Computed values

CS2 [Cmce, #64], P = 0.5 GPa by HSE06+D3 -> average volume per atom 27 Å3/atom